crystal, symmetry, theory, remark, hole eff. mass (directional harmonic avg.) [m0]
RbGaGeBrCl5, P1, PBEsol+D3(BJ), doubtful, 4.167
CaMnO8STe, "P3m1, #156", PBEsol, doubtful, 2.795